Calculated properties

MPB, on r2SCAN with the gap of HSE06 predicts that Ba2ZnSb2 [Ibam] (remark: the shortest wavelength that was tried) has a min. wavelength for anomalous dispersion (negative β2) in a waveguide of 1682 nm.
r2SCAN meta-GGA gives Sc4Ga2Al5 [P2/m] a gallium electric field gradient (Vzz) of 4.03 ×10²¹ V/m², an EFG asymmetry (Ga) of 0.43, a Ga NQCC (absolute value) of 16.6 MHz and a position of the highest-frequency peak in the gallium NQR spectrum of 8.58 MHz.
HSE06 hybrid DFT gives N_i diffusion in θ-aluminum(III) oxide [C2/m, #12] (-1 charge state) a migration barrier along [0 1 0] of 1.14 eV.
DFT (PBEsol) gives BeHg2MgTe4 [I-4] a lowest Γ-point phonon frequency excluding acoustic modes (imaginary reported as negative) of 28.52 cm-1.
HSE06 + spin-orbit coupling predicts that conduction-band electrons in orthorhombic BiScO4 [Cmmm, #65] has a Seebeck coefficient S at T = 900 K and doping concentration 1e+18 cm⁻³ of -483 μV K⁻¹, a Seebeck coefficient S at T = 900 K and doping concentration 1e+19 cm⁻³ of -288 μV K⁻¹ and a Seebeck coefficient S at T = 900 K and doping concentration 1e+20 cm⁻³ of -123 μV K⁻¹.
r2SCAN meta-GGA gives Ca2RuZn6 [P-3m1] a calculated energy gap of 0.00 eV.
Boltzmann equation in r2SCAN predicts that monoclinic AlS (aluminium monosulfide) [P2/m, #10] (temperature: 300) has a Tr(κL)/3 at 300 K from DFT (r2SCAN) and the Boltzmann transport equation of 11.37 W/(m·K), a r2SCAN phonon thermal conductivity κph in the direction of poorest heat conduction at 300 K of 4.84 W/(m·K), a r2SCAN anisotropy ratio (max/min) of the lattice thermal conductivity κL at 300 K of 4.2, an average frequency-normalised phonon broadening at 300 K at the r2SCAN level of 0.8 % and a coherence fraction κC/(κP + κC) at 300 K from r2SCAN BTE calculations of 1.48 %.
r2SCAN meta-GGA predicts that monoclinic Sc2CrC2 [C2/m, #12] has a plasma energy ħω_p of 1.70 eV, an rms electron group velocity at EF of 2.01 ×10⁵ m/s, a product of electrical resistivity ρ and carrier mean free path λ of 37.7 ×10⁻¹⁶ Ω m², a minimum unscreened plasma frequency of 1.45 eV, a max. plasma freq. of 1.83 eV and a resistivity × MFP along the best axis of 33.0 ×10⁻¹⁶ Ω m².
DFT (PBEsol) predicts that Li3Sb [Fm-3m] has a formation energy from the elements of -0.65 eV per atom.
r2SCAN meta-GGA predicts that sodium on the silicon site (NaSi) in tetragonal Nb3Si2 [P4/mbm, #127] (1 in 12) has an electronic density of states near the Fermi level (within about 0.4 eV) of 0.498 states/eV per atom.
r2SCAN+rVV10 with HSE06 band edges gives hexagonal MnAs(10-11) deposited on hexagonal Li3P(0001) (remark: this method failed a lab check: a barrier's change between two metals on one substrate) an n-type SBH of 0.187 eV and a p-type SBH of 1.10 eV.
r2SCAN+rVV10 predicts that rhombohedral CrHf3Se8 [R-3m, #166] has a C11 of 99.9 GPa, a C12 of 24.5 GPa, a C13 of 17.6 GPa, a C33 of 34.0 GPa, a C44 of 4.0 GPa and a C14 of 0.5 GPa.
r2SCAN meta-GGA gives a-Zr52Ti21Pd19W8 (remark: a learned potential made the glass) a ρ of 7.786 g cm⁻³, a ⟨CN⟩ of 12.467, an avg. bond length of 3.048 angstrom and an E_form of -0.133 eV per atom.
MACE-MPA-0 (machine-learned potential) predicts that tetragonal LaCoSi [P4/nmm, #129] has a formation energy from the elements of -0.69 eV per atom.
r2SCAN meta-GGA gives Na2PuGeS4 [P2/m] a calculated lowest direct bandgap of 0.47 eV.
r2SCAN+rVV10 gives the (310) surface plane of tetragonal Y5AuTe4 [I4/m, #87] a workfunction of 3.24 eV.
r2SCAN meta-GGA gives monoclinic Nb2FeRuSb2 [Pm, #6] a formation energy from the elements of -0.38 eV per atom.
r2SCAN shifted to the HSE06 gap gives Ag2In2SiS6 [Cc] a n∞ of 2.39, a high-frequency dielectric constant of 5.69, a n(589 nm) of 2.55, a birefringence in the long-wavelength limit of 0.033, a Δn at 589 nm of 0.040 and a threshold energy for direct absorption of 1 per micrometer of 2.40 eV.
optPBE-vdW gives rhombohedral Ti3Te2Se [R32, #155] an isotropic shear modulus μ (Hill approximation) of 61.57 GPa, a Young's modulus (Voigt–Reuss–Hill average) of 150.8 GPa, an elastic modulus C11 of 138.8 GPa, an elastic modulus C12 of 49.16 GPa, an elastic modulus C13 of 65.17 GPa and an elastic modulus C33 of 204.4 GPa.
r2SCAN meta-GGA gives the (001) surface plane of tetragonal La5Cu4As4O4Cl2 [I4/mmm, #139] a surface energy γ of 0.23 J/m2.
r2SCAN meta-GGA gives monoclinic NaCaBe2(BO3)2F [Cc, #9] a bulk modulus B0 of 80 GPa.
r2SCAN meta-GGA gives triclinic SrAgW2O8 [P-1, #2] a net spin moment of 0.00 μ_B/atom.
r2SCANh predicts that rhombohedral TiTa2AsP6O24 [R3, #146] has a cell volume per atom of 13.5 Å3/atom.
HSE06 hybrid DFT predicts that cubic VFeSb [F-43m, #216] has a calculated energy gap of 0.00 eV.